Calculated properties

Calculations on VFeCoSi (P4222) with PBEsol+DMFT yield an electronic heat capacity coefficient γ of 22.976 mJ/(mol K²). With PBEsol+DMFT, we obtain for PtPd2Au (P4/mmm) an electronic heat capacity coefficient γ of 12.832 mJ/(mol K²).